DFT results

Compound	Space group	System	Method	Remark	Result	observed
monoclinic (H₃O)Al(H₅O₂)F₅·2H₂O	Pc	-	r2SCAN+rVV10	-	bulk over shear modulus 2.45; longitudinal sound speed 5.33 km/s; transverse sound speed 2.74 km/s; mean sound speed 3.07 km/s; Debye temperature 459 K; minimum lattice thermal conductivity 1.5 W/(m K)	-
perovskite TiYO₃	Pnma	-	HSEsol	-	calculated band gap 1.90 eV	band gap = 1.0 eV (Mott gap, approximate)
TmCrB4	Pbam	-	r2SCAN meta-GGA	4f moments left out	net moment 0.00 μB/atom	-
(NH4)2S2O8	P21/c	-	r2SCAN+rVV10	-	mean Bader charge (N) -1.15 e; mean Bader charge (H) 0.51 e; mean Bader charge (S) 3.96 e; mean Bader charge (O) -1.21 e	-
monoclinic Au₂Na₄I₅Cl	C2/m	-	r2SCAN meta-GGA	-	hole mass (harmonic mean over directions) 0.692 m_e	-
triclinic C₂₄H₂₄MnN₆O₈S₂	P-1	-	r2SCAN + SOC	-	magnetic anisotropy constant 0.0032 MJ/m³; magnetic anisotropy energy 0.012 meV per magnetic atom; spin magnetisation 0.10 T	-
hexagonal Sn₃NiLa₃Ge₂	P-62m	-	r2SCAN meta-GGA	-	interband ε2 (0.5 eV) 90; interband ε2 (0.75 eV) 44; interband ε2 (1 eV) 27; interband ε2 (1.25 eV) 25; interband ε2 (1.5 eV) 30; interband ε2 (2 eV) 25	-
Ac2FeIrO8	P-1	-	r2SCAN+U	-	nearest neighbours (Fe–O) 1.80 Å; nearest neighbours (Ir–O) 1.90 Å; nearest neighbours (Ac–O) 2.47 Å	-
monoclinic Al₄In₂PSb₅	Cm	(001)-plane biaxial strain: -3.6%	HSE06 hybrid DFT	-	longest distance from P to its first shell of neighbours 2.554 Å; strain normal to the (001) plane 2.057 %	-
LaAg3Si2	C2/m	-	r2SCAN meta-GGA	-	states at the Fermi level 0.26 per eV per atom	-
HoIrSi3	I4mm	electrons	r2SCAN + SOC	The undoped crystal's own electrons and holes change the coefficient by 10 μV/K or more up to 10²¹ per cm³ at 300 K, up to 10²¹ at 600 K and up to 10²¹ at 900 K, and the second set's often at heavier doping and lower temperature too. Those values, of which some even have their sign reversed, hang on the overlap, and on giving electrons and holes the same relaxation time. In the DFT code and without spin-orbit coupling, HSE06 gives these bands no gap	Seebeck coefficient at 300 K (doping 1e+18 per cm³) 2 μV/K; Seebeck coefficient at 300 K (doping 1e+19 per cm³) 2 μV/K; Seebeck coefficient at 300 K (doping 1e+20 per cm³) 2 μV/K; Seebeck coefficient at 300 K (doping 1e+21 per cm³) 1 μV/K	-
monoclinic Ag₄Ca₂Sr₃	C2/m	-	r2SCAN meta-GGA	-	interband ε2 (3 eV) 2.6; interband ε2 (5 eV) 2.7	-